Computed values

melt-quenched amorphous Si–Al–O–N (27.2 at.% Si, 11.7 at.% Al, 39.8 at.% O and 21.4 at.% N)
functional: r²SCAN+rVV10
remark: a learned potential made the glass
mean Z*_Al: 2.77 e
mean Z*_N: -2.16 e
mean Z*_O: -1.83 e
mean Z*_Si: 3.20 e

melt-quenched amorphous La17.8Nb13.2Ba4.6O64.3
functional: r²SCAN+rVV10
remark: a learned potential made the glass
mean Z*_Ba: 2.84 e
mean Z*_La: 4.18 e
mean Z*_Nb: 5.19 e
mean Z*_O: -2.42 e

amorphous Hf77Si23 oxynitride with 25% N
functional: r²SCAN+rVV10
remark: a learned potential made the glass
mean Z*_Hf: 4.82 e
mean Z*_N: -2.85 e
mean Z*_O: -2.43 e
mean Z*_Si: 3.45 e

melt-quenched amorphous BCN (atomic ratio B:C:N = 5:90:5, ρ = 3.092 g/cm³)
functional: r²SCAN+rVV10
remark: a learned potential made the glass
mean Z*_B: 1.07 e
mean Z*_C: 0.02 e
mean Z*_N: -1.43 e

melt-quenched amorphous Sn19.2Ga10In4.1Zn3.7O63.1
functional: r²SCAN+rVV10
remark: a learned potential made the glass
mean Z*_Ga: 3.09 e
mean Z*_In: 3.33 e
mean Z*_O: -2.07 e
mean Z*_Sn: 4.05 e
mean Z*_Zn: 2.25 e

melt-quenched amorphous Si–La–B–O–N (27.2 at.% Si, 10.4 at.% La, 2.4 at.% B, 33 at.% O and 27 at.% N)
functional: r²SCAN+rVV10
remark: a learned potential made the glass
mean Z*_B: 1.90 e
mean Z*_La: 4.01 e
mean Z*_N: -2.40 e
mean Z*_O: -2.08 e
mean Z*_Si: 3.16 e

84TiO2·16ZrO2 glass
functional: r²SCAN+rVV10
remark: a learned potential made the glass
mean Z*_O: -2.68 e
mean Z*_Ti: 5.30 e
mean Z*_Zr: 5.62 e

melt-quenched amorphous Hf17.5Al9.8Si7.7O65
functional: r²SCAN+rVV10
remark: a learned potential made the glass
mean Z*_Al: 2.94 e
mean Z*_Hf: 4.66 e
mean Z*_O: -2.10 e
mean Z*_Si: 3.50 e

amorphous Si50N39H11 at 2.552 g/cm³
functional: r²SCAN+rVV10
remark: a learned potential made the glass
mean Z*_H: -0.30 e
mean Z*_N: -2.77 e
mean Z*_Si: 2.24 e

melt-quenched amorphous Si13.2Hf12.5La9.1O65.2
functional: r²SCAN+rVV10
remark: a learned potential made the glass
mean Z*_Hf: 4.71 e
mean Z*_La: 4.13 e
mean Z*_O: -2.16 e
mean Z*_Si: 3.35 e

melt-quenched amorphous Hf23.3Te10O66.7
functional: r²SCAN+rVV10
remark: a learned potential made the glass
mean Z*_Hf: 5.02 e
mean Z*_O: -2.40 e
mean Z*_Te: 4.32 e

melt-quenched amorphous Zr19.7Hf13.7O66.7
functional: r²SCAN+rVV10
remark: a learned potential made the glass
mean Z*_Hf: 5.07 e
mean Z*_O: -2.57 e
mean Z*_Zr: 5.16 e